{"compound": "SrB4O7", "space_group": "Pmn21", "method": "DFT-HSE06", "magnetic moment [μB per atom]": 0.0}
{"compound": "Sr2CrF6", "space_group": "P42/mnm", "method": "r2SCAN+U", "magnetic moment [μB per atom]": 0.4}